DFT results

Co2Si-type dinickel germanide, T = 600 K
functional: r²SCAN
100 × F_cubic/F_harmonic at classical thermal displacements: 30
percent of heat-carrying phonon scattering due to four-phonon processes: 17
tunnelling contribution as a percentage of thermal conductivity: 32

CsC2O2 (C2/m)
functional: r²SCAN
second-order elastic constant C11: 28.9 GPa
second-order elastic constant C12: 11.5 GPa
second-order elastic constant C13: 15.4 GPa
second-order elastic constant C22: 46.9 GPa
second-order elastic constant C23: 22.5 GPa
second-order elastic constant C33: 26.1 GPa

MnSbPoO6 (Cc)
functional: r2SCAN+U
magnetic moment per atom: 0.44 μB per atom

TiNiPt6 (P4/mmm)
functional: r²SCAN
DOS at E_F with SOC: 0.97 per eV per atom
spin-orbit-corrected cohesive energy E_coh: 5.53 eV/atom

YZr4Co5 (P4/mmm)
functional: r²SCAN
atomic volume: 17.1 A^3/atom

InFeRbCl6 (C2)
functional: r2SCAN+U+rVV10
formation energy per atom: -1.54 eV/atom

Nb21S8 (I4/m)
functional: r²SCAN
niobium 4d density of states at the Fermi energy per eV per niobium atom: 0.70
sulfur 3p density of states at the Fermi energy per eV per sulfur atom: 0.077

rhombohedral HgIn(11-20) on a pyrite-type PdSb2(100) substrate
functional: r2SCAN+rVV10
work of separation (WoS): 1.23 J m⁻²
minimum distance across the interface d_min: 2.67 Å
work function of HgIn minus that of PdSb2: -0.608 eV

GaRhNiNb (I-4m2)
functional: r²SCAN
CIE 1976 lightness: 78
CIELAB red-green coordinate a*: 1
CIELAB b*: 1
CIELAB chroma: 2

Pu2YRb3S6 (C2/m)
functional: r2SCAN+rVV10
magnetic moment per atom: 0.00 μB per atom

copper indium sulfide(010) surface (Pna21), terminated by S over CuIn
functional: r²SCAN
displacement of surface sulfur atoms away from the middle of the slab: -0.09 Å

MgAs2Te4 (R-3m)
functional: r2SCAN+rVV10
formation energy per atom: -0.26 eV/atom

Nb7B2 (P4/mbm)
functional: r²SCAN
magnetic moment per atom: 0.00 μB per atom

HfTaC2 (P4/mmm), (100) surface, ending in half a plane of TaC over HfC
functional: r²SCAN
vacuum work function: 3.80 eV

Tl2SeO4 (Pnma)
functional: LDA
remark: it relaxed far from the starting structure
calculated band gap: 3.01 eV

RuMoNb2 (Fm-3m)
functional: WC
atomic volume: 16.0 A^3/atom

ordered Si0.5Ge0.5 (P63mc), ε_biax = +1% in the (10-10) plane
functional: LDA
lowest zone-center optical phonon frequency (negative if imaginary): 62.00 1/cm

Rb2Hg2SnI4 (I4/mmm)
functional: r2SCAN+rVV10
formation energy per atom: -0.91 eV/atom

TiLiTe2 (P-3m1)
functional: r²SCAN
density of states at the Fermi level: 0.30 per eV per atom

PbZnKRb (Amm2)
functional: r²SCAN
electron band mass: 0.48 mₑ

AlGa2Ru4Cr (I4/mmm)
functional: r²SCAN
mass density: 9.68 g/cm^3
decomposition energy ΔE_d (compound minus competing phases): 7 meV per atom
cohesive energy E_c: 5.10 eV/atom
DOS at the Fermi level: 1.03 per eV per atom

Pt2Ta (Cmcm)
functional: r²SCAN
√⟨u²⟩ per Cartesian component for Ta at 298 K: 0.061 Å
√⟨u²⟩ per Cartesian component for Pt at 298 K: 0.075 Å

ZrCu2Na2S4 (C2/m), substitutional F on the S site, 4i site, fractional coordinates 0.49, 0, 0.25, growth regime where this defect forms most readily
functional: r2SCAN with HSE06 band edges
remark: further charges may be stable
E_f(q = +1, E_F = E_VBM): 0.78 eV

Hg3Eu (P63/mmc)
functional: r²SCAN
K_0: 42 GPa